Calculated properties

1. amorphous B58Si23N19 at 2.611 g/cm³: r2SCAN+rVV10 (remark: a learned potential made the glass; this method failed its lab check; its conductivities tend to be low) AF thermal conductivity at 600 K 1.39 W m⁻¹ K⁻¹
2. melt-quenched amorphous In2O3–SiO2 (85.2 mol% In2O3, 14.8 mol% SiO2): r2SCAN+rVV10 (remark: a learned potential made the glass; this method failed its lab check; its conductivities tend to be low) AF thermal conductivity at 100 K 0.424 W m⁻¹ K⁻¹, AF thermal conductivity at 150 K 0.551 W m⁻¹ K⁻¹, AF thermal conductivity at 200 K 0.637 W m⁻¹ K⁻¹, AF thermal conductivity at 250 K 0.695 W m⁻¹ K⁻¹, AF thermal conductivity at 400 K 0.782 W m⁻¹ K⁻¹, AF thermal conductivity at 500 K 0.808 W m⁻¹ K⁻¹
3. melt-quenched amorphous Sb5Te8Se87 (at.%): r2SCAN+rVV10 (remark: a learned potential made the glass; this method failed its lab check; its conductivities tend to be low) AF thermal conductivity at 100 K 0.125 W m⁻¹ K⁻¹, AF thermal conductivity at 150 K 0.129 W m⁻¹ K⁻¹, AF thermal conductivity at 200 K 0.131 W m⁻¹ K⁻¹, AF thermal conductivity at 250 K 0.132 W m⁻¹ K⁻¹, AF thermal conductivity at 400 K 0.133 W m⁻¹ K⁻¹, AF thermal conductivity at 500 K 0.134 W m⁻¹ K⁻¹
4. melt-quenched amorphous C95H5 (3.457 g/cc): r2SCAN+rVV10 (remark: a learned potential made the glass; the glass is under strong stress; this method failed its lab check; its conductivities tend to be low) AF thermal conductivity at 100 K 0.486 W m⁻¹ K⁻¹, AF thermal conductivity at 150 K 1.04 W m⁻¹ K⁻¹, AF thermal conductivity at 200 K 1.64 W m⁻¹ K⁻¹, AF thermal conductivity at 250 K 2.22 W m⁻¹ K⁻¹, AF thermal conductivity at 400 K 3.53 W m⁻¹ K⁻¹, AF thermal conductivity at 500 K 4.09 W m⁻¹ K⁻¹
5. melt-quenched amorphous Ta2O5–GeO2–Al2O3 (44.3 mol% Ta2O5, 47.3 mol% GeO2, 8.4 mol% Al2O3): r2SCAN+rVV10 (remark: a learned potential made the glass; this method failed its lab check; its conductivities tend to be low) AF thermal conductivity at 100 K 0.341 W m⁻¹ K⁻¹, AF thermal conductivity at 150 K 0.454 W m⁻¹ K⁻¹, AF thermal conductivity at 200 K 0.534 W m⁻¹ K⁻¹, AF thermal conductivity at 250 K 0.593 W m⁻¹ K⁻¹, AF thermal conductivity at 400 K 0.698 W m⁻¹ K⁻¹, AF thermal conductivity at 500 K 0.733 W m⁻¹ K⁻¹
6. melt-quenched amorphous H35Si65 (2.146 g/cc): r2SCAN+rVV10 (remark: a learned potential made the glass; this method failed its lab check; its conductivities tend to be low) AF thermal conductivity at 600 K 0.609 W m⁻¹ K⁻¹
7. melt-quenched amorphous Ge27Te73 (at.%): r2SCAN+rVV10 (remark: a learned potential made the glass; this method failed its lab check; its conductivities tend to be low) AF thermal conductivity at 600 K 0.128 W m⁻¹ K⁻¹
8. melt-quenched amorphous SnO2–In2O3–ZnO–Al2O3 (48.4 mol% SnO2, 13.7 mol% In2O3, 27.3 mol% ZnO, 10.6 mol% Al2O3): r2SCAN+rVV10 (remark: a learned potential made the glass; this method failed its lab check; its conductivities tend to be low) AF thermal conductivity at 100 K 0.419 W m⁻¹ K⁻¹, AF thermal conductivity at 150 K 0.558 W m⁻¹ K⁻¹, AF thermal conductivity at 200 K 0.657 W m⁻¹ K⁻¹, AF thermal conductivity at 250 K 0.726 W m⁻¹ K⁻¹, AF thermal conductivity at 400 K 0.836 W m⁻¹ K⁻¹, AF thermal conductivity at 500 K 0.869 W m⁻¹ K⁻¹
9. melt-quenched amorphous SnO2–Ga2O3–ZnO (70.8 mol% SnO2, 12.4 mol% Ga2O3, 16.9 mol% ZnO): r2SCAN+rVV10 (remark: a learned potential made the glass; this method failed its lab check; its conductivities tend to be low) AF thermal conductivity at 600 K 0.952 W m⁻¹ K⁻¹
10. melt-quenched amorphous Ge22As38Te40 (at.%): r2SCAN+rVV10 (remark: a learned potential made the glass; this method failed its lab check; its conductivities tend to be low) AF thermal conductivity at 100 K 0.129 W m⁻¹ K⁻¹, AF thermal conductivity at 150 K 0.135 W m⁻¹ K⁻¹, AF thermal conductivity at 200 K 0.138 W m⁻¹ K⁻¹, AF thermal conductivity at 250 K 0.139 W m⁻¹ K⁻¹, AF thermal conductivity at 400 K 0.141 W m⁻¹ K⁻¹, AF thermal conductivity at 500 K 0.141 W m⁻¹ K⁻¹
11. melt-quenched amorphous HfO2–Sc2O3–Ta2O5 (86.4 mol% HfO2, 8 mol% Sc2O3, 5.7 mol% Ta2O5): r2SCAN+rVV10 (remark: a learned potential made the glass; this method failed its lab check; its conductivities tend to be low) AF thermal conductivity at 100 K 0.420 W m⁻¹ K⁻¹, AF thermal conductivity at 150 K 0.584 W m⁻¹ K⁻¹, AF thermal conductivity at 200 K 0.708 W m⁻¹ K⁻¹, AF thermal conductivity at 250 K 0.800 W m⁻¹ K⁻¹, AF thermal conductivity at 400 K 0.948 W m⁻¹ K⁻¹, AF thermal conductivity at 500 K 0.995 W m⁻¹ K⁻¹
12. melt-quenched amorphous ZrO2–Bi2O3–PbO (58.8 mol% ZrO2, 17.6 mol% Bi2O3, 23.5 mol% PbO): r2SCAN+rVV10 (remark: a learned potential made the glass; this method failed its lab check; its conductivities tend to be low) AF thermal conductivity at 100 K 0.285 W m⁻¹ K⁻¹, AF thermal conductivity at 150 K 0.397 W m⁻¹ K⁻¹, AF thermal conductivity at 200 K 0.479 W m⁻¹ K⁻¹, AF thermal conductivity at 250 K 0.535 W m⁻¹ K⁻¹, AF thermal conductivity at 400 K 0.621 W m⁻¹ K⁻¹, AF thermal conductivity at 500 K 0.646 W m⁻¹ K⁻¹
13. melt-quenched amorphous Ge20As19Se37S24 (at.%): r2SCAN+rVV10 (remark: a learned potential made the glass; this method failed its lab check; its conductivities tend to be low) AF thermal conductivity at 100 K 0.139 W m⁻¹ K⁻¹, AF thermal conductivity at 150 K 0.150 W m⁻¹ K⁻¹, AF thermal conductivity at 200 K 0.155 W m⁻¹ K⁻¹, AF thermal conductivity at 250 K 0.157 W m⁻¹ K⁻¹, AF thermal conductivity at 400 K 0.160 W m⁻¹ K⁻¹, AF thermal conductivity at 500 K 0.161 W m⁻¹ K⁻¹
14. amorphous Sb21In20Ge6Se53: r2SCAN+rVV10 (remark: a learned potential made the glass; this method failed its lab check; its conductivities tend to be low) AF thermal conductivity at 100 K 0.181 W m⁻¹ K⁻¹, AF thermal conductivity at 150 K 0.195 W m⁻¹ K⁻¹, AF thermal conductivity at 200 K 0.201 W m⁻¹ K⁻¹, AF thermal conductivity at 250 K 0.204 W m⁻¹ K⁻¹, AF thermal conductivity at 400 K 0.207 W m⁻¹ K⁻¹, AF thermal conductivity at 500 K 0.208 W m⁻¹ K⁻¹
15. melt-quenched amorphous Al2O3–P2O5 (71 mol% Al2O3, 29 mol% P2O5): r2SCAN+rVV10 (remark: a learned potential made the glass; this method failed its lab check; its conductivities tend to be low) AF thermal conductivity at 600 K 1.32 W m⁻¹ K⁻¹
16. melt-quenched amorphous La2O3–HfO2 (41.8 mol% La2O3, 58.2 mol% HfO2): r2SCAN+rVV10 (remark: a learned potential made the glass; this method failed its lab check; its conductivities tend to be low) AF thermal conductivity at 100 K 0.414 W m⁻¹ K⁻¹, AF thermal conductivity at 150 K 0.550 W m⁻¹ K⁻¹, AF thermal conductivity at 200 K 0.643 W m⁻¹ K⁻¹, AF thermal conductivity at 250 K 0.706 W m⁻¹ K⁻¹, AF thermal conductivity at 400 K 0.798 W m⁻¹ K⁻¹, AF thermal conductivity at 500 K 0.824 W m⁻¹ K⁻¹
17. melt-quenched amorphous Si48C24B17N11 (2.721 g/cc): r2SCAN+rVV10 (remark: a learned potential made the glass; this method failed its lab check; its conductivities tend to be low) AF thermal conductivity at 100 K 0.466 W m⁻¹ K⁻¹, AF thermal conductivity at 150 K 0.708 W m⁻¹ K⁻¹, AF thermal conductivity at 200 K 0.872 W m⁻¹ K⁻¹, AF thermal conductivity at 250 K 0.983 W m⁻¹ K⁻¹, AF thermal conductivity at 400 K 1.15 W m⁻¹ K⁻¹, AF thermal conductivity at 500 K 1.20 W m⁻¹ K⁻¹
18. melt-quenched amorphous Si9C60O8H23 (at.%, 2.259 g/cc): r2SCAN+rVV10 (remark: a learned potential made the glass; this method failed its lab check; its conductivities tend to be low) AF thermal conductivity at 100 K 0.383 W m⁻¹ K⁻¹, AF thermal conductivity at 150 K 0.616 W m⁻¹ K⁻¹, AF thermal conductivity at 200 K 0.815 W m⁻¹ K⁻¹, AF thermal conductivity at 250 K 0.980 W m⁻¹ K⁻¹, AF thermal conductivity at 400 K 1.31 W m⁻¹ K⁻¹, AF thermal conductivity at 500 K 1.43 W m⁻¹ K⁻¹
19. amorphous Ti76Zn17Ta7 oxide: r2SCAN+rVV10 (remark: a learned potential made the glass; this method failed its lab check; its conductivities tend to be low) AF thermal conductivity at 100 K 0.496 W m⁻¹ K⁻¹, AF thermal conductivity at 150 K 0.728 W m⁻¹ K⁻¹, AF thermal conductivity at 200 K 0.899 W m⁻¹ K⁻¹, AF thermal conductivity at 250 K 1.02 W m⁻¹ K⁻¹, AF thermal conductivity at 400 K 1.22 W m⁻¹ K⁻¹, AF thermal conductivity at 500 K 1.28 W m⁻¹ K⁻¹
20. melt-quenched amorphous Al2O3–GeO2–B2O3 (68.1 mol% Al2O3, 23 mol% GeO2, 8.8 mol% B2O3): r2SCAN+rVV10 (remark: a learned potential made the glass; this method failed its lab check; its conductivities tend to be low) AF thermal conductivity at 600 K 1.58 W m⁻¹ K⁻¹
21. melt-quenched amorphous Ta2O5–SiO2–TiO2 (33.3 mol% Ta2O5, 57.3 mol% SiO2, 9.3 mol% TiO2): r2SCAN+rVV10 (remark: a learned potential made the glass; this method failed its lab check; its conductivities tend to be low) AF thermal conductivity at 600 K 0.786 W m⁻¹ K⁻¹
22. melt-quenched amorphous Sb57Se43 (at.%): r2SCAN+rVV10 (remark: a learned potential made the glass; this method failed its lab check; its conductivities tend to be low) AF thermal conductivity at 100 K 0.161 W m⁻¹ K⁻¹, AF thermal conductivity at 150 K 0.170 W m⁻¹ K⁻¹, AF thermal conductivity at 200 K 0.173 W m⁻¹ K⁻¹, AF thermal conductivity at 250 K 0.175 W m⁻¹ K⁻¹, AF thermal conductivity at 400 K 0.177 W m⁻¹ K⁻¹, AF thermal conductivity at 500 K 0.178 W m⁻¹ K⁻¹
23. melt-quenched amorphous ZnO–In2O3–SnO2–MgO (40.9 mol% ZnO, 13.6 mol% In2O3, 25 mol% SnO2, 20.5 mol% MgO): r2SCAN+rVV10 (remark: a learned potential made the glass; this method failed its lab check; its conductivities tend to be low) AF thermal conductivity at 600 K 0.889 W m⁻¹ K⁻¹
24. melt-quenched amorphous Al2O3–SiO2 (53.8 mol% Al2O3, 46.2 mol% SiO2): r2SCAN+rVV10 (remark: a learned potential made the glass; this method failed its lab check; its conductivities tend to be low) AF thermal conductivity at 100 K 0.515 W m⁻¹ K⁻¹, AF thermal conductivity at 150 K 0.787 W m⁻¹ K⁻¹, AF thermal conductivity at 200 K 0.992 W m⁻¹ K⁻¹, AF thermal conductivity at 250 K 1.14 W m⁻¹ K⁻¹, AF thermal conductivity at 400 K 1.40 W m⁻¹ K⁻¹, AF thermal conductivity at 500 K 1.48 W m⁻¹ K⁻¹
25. amorphous Si54Na30Al16 oxide: r2SCAN+rVV10 (remark: a learned potential made the glass; this method failed its lab check; its conductivities tend to be low) AF thermal conductivity at 100 K 0.444 W m⁻¹ K⁻¹, AF thermal conductivity at 150 K 0.603 W m⁻¹ K⁻¹, AF thermal conductivity at 200 K 0.710 W m⁻¹ K⁻¹, AF thermal conductivity at 250 K 0.786 W m⁻¹ K⁻¹, AF thermal conductivity at 400 K 0.919 W m⁻¹ K⁻¹, AF thermal conductivity at 500 K 0.967 W m⁻¹ K⁻¹
26. melt-quenched amorphous Ge43Te57 (at.%): r2SCAN+rVV10 (remark: a learned potential made the glass; this method failed its lab check; its conductivities tend to be low) AF thermal conductivity at 100 K 0.143 W m⁻¹ K⁻¹, AF thermal conductivity at 150 K 0.149 W m⁻¹ K⁻¹, AF thermal conductivity at 200 K 0.151 W m⁻¹ K⁻¹, AF thermal conductivity at 250 K 0.152 W m⁻¹ K⁻¹, AF thermal conductivity at 400 K 0.153 W m⁻¹ K⁻¹, AF thermal conductivity at 500 K 0.154 W m⁻¹ K⁻¹
27. amorphous B74N26 at 3.061 g/cm³: r2SCAN+rVV10 (remark: a learned potential made the glass; the glass is under strong stress; this method failed its lab check; its conductivities tend to be low) AF thermal conductivity at 600 K 3.26 W m⁻¹ K⁻¹
28. melt-quenched amorphous Ge47Sb19Se34 (at.%): r2SCAN+rVV10 (remark: a learned potential made the glass; this method failed its lab check; its conductivities tend to be low) AF thermal conductivity at 100 K 0.171 W m⁻¹ K⁻¹, AF thermal conductivity at 150 K 0.183 W m⁻¹ K⁻¹, AF thermal conductivity at 200 K 0.188 W m⁻¹ K⁻¹, AF thermal conductivity at 250 K 0.190 W m⁻¹ K⁻¹, AF thermal conductivity at 400 K 0.193 W m⁻¹ K⁻¹, AF thermal conductivity at 500 K 0.193 W m⁻¹ K⁻¹
29. melt-quenched amorphous Si0.7Al0.3O0.46N0.93: r2SCAN+rVV10 (remark: a learned potential made the glass; this method failed its lab check; its conductivities tend to be low) AF thermal conductivity at 100 K 0.501 W m⁻¹ K⁻¹, AF thermal conductivity at 150 K 0.803 W m⁻¹ K⁻¹, AF thermal conductivity at 200 K 1.03 W m⁻¹ K⁻¹, AF thermal conductivity at 250 K 1.21 W m⁻¹ K⁻¹, AF thermal conductivity at 400 K 1.51 W m⁻¹ K⁻¹, AF thermal conductivity at 500 K 1.61 W m⁻¹ K⁻¹
30. amorphous Si65N18O9C8 at 2.671 g/cm³: r2SCAN+rVV10 (remark: a learned potential made the glass; this method failed its lab check; its conductivities tend to be low) AF thermal conductivity at 100 K 0.429 W m⁻¹ K⁻¹, AF thermal conductivity at 150 K 0.614 W m⁻¹ K⁻¹, AF thermal conductivity at 200 K 0.731 W m⁻¹ K⁻¹, AF thermal conductivity at 250 K 0.805 W m⁻¹ K⁻¹, AF thermal conductivity at 400 K 0.912 W m⁻¹ K⁻¹, AF thermal conductivity at 500 K 0.943 W m⁻¹ K⁻¹
31. melt-quenched amorphous Ge45Te39Se16 (at.%): r2SCAN+rVV10 (remark: a learned potential made the glass; this method failed its lab check; its conductivities tend to be low) AF thermal conductivity at 600 K 0.163 W m⁻¹ K⁻¹
32. amorphous Ge33Te49S18: r2SCAN+rVV10 (remark: a learned potential made the glass; this method failed its lab check; its conductivities tend to be low) AF thermal conductivity at 600 K 0.134 W m⁻¹ K⁻¹